When trigonal BiITe [P3m1] is calculated with rVV10, the volume of the conventional unit cell is 117.4 Å³, the number of formula units Z is 1 and the volume per atom is 39.12 Å³.
We ran PET-OMat-S (machine-learned potential) on PdAg2Sn [Fm-3m] and found that its unit-cell volume is 296.2 Å³ and its number of atoms in the cell is 16.
We ran rVV10 on rhombohedral BiS<sub>2</sub>Sc<sub>3</sub>Te<sub>4</sub> [R3m] and found that its unit cell volume (hexagonal axes, 30 atoms) is 867.6 Å³.
We ran r2SCAN meta-GGA on triclinic Hg<sub>2</sub>PbS<sub>6</sub>Zn<sub>3</sub> [P1] and found that its volume of the conventional unit cell is 284.4 Å³ and its number of formula units Z is 1.
We ran r2SCAN+D3 on SmPO4 [P21/c] and found that its unit cell volume (Z = 4) is 282.0 Å³.
We ran GGA-PBEsol on orthorhombic Fe<sub>3</sub>Mn<sub>4</sub>S<sub>7</sub> [Pmmn] and found that its cell volume V (28 atoms) is 472.4 Å³ and its volume per atom is 16.87 Å³.
We ran r2SCAN meta-GGA on tetragonal Co<sub>2</sub>InU<sub>2</sub> [P4/mbm] and found that its cell volume is 187.4 Å³ and its number of formula units Z is 2.
When orthorhombic FeMnPt<sub>4</sub>Ti<sub>2</sub> [Cmmm] is calculated with HSE06 hybrid DFT, the cell volume is 237.6 Å³, the number of formula units Z is 2 and the volume per atom is 14.85 Å³.
We ran r2SCAN meta-GGA on tetragonal B<sub>2</sub>SiV<sub>5</sub> [I4/mcm] and found that its unit cell volume is 354.2 Å³ and its number of formula units Z is 4.
When orthorhombic CuGaInTe<sub>4</sub> [P222] is calculated with DFT-LDA, the cell volume V (7 atoms) is 207.2 Å³.
We ran GGA-PBEsol on SrSc2In3 [P4/mmm] and found that its cell volume (6 atoms) is 148.1 Å³.
We ran HSE06+D3 on triclinic C<sub>8</sub>H<sub>26</sub>Ga<sub>2</sub>N<sub>4</sub> [P-1] and found that its unit-cell volume is 336.2 Å³ and its number of atoms in the cell is 40.
When cubic CsF<sub>3</sub>Tl [Fm-3m] is calculated with MACE-MPA-0 (machine-learned potential), the unit-cell volume (40 atoms) is 944.0 Å³.
When triclinic C<sub>18</sub>H<sub>14</sub>Cl<sub>4</sub>CuN<sub>4</sub>O<sub>10</sub> [P-1] is calculated with r2SCAN+rVV10, the unit cell volume (Z = 1) is 529.4 Å³.
When rhombohedral CdTiO<sub>3</sub> (cadmium metatitanate) [R32] is calculated with GGA-PBEsol, the volume of the conventional unit cell (hexagonal axes) is 353.5 Å³ and the number of atoms in the cell is 30.
When tetragonal CuIn<sub>5</sub>Y [P4/mmm] is calculated with HSE06 hybrid DFT, the unit cell volume is 163.5 Å³ and the number of atoms in the cell is 7.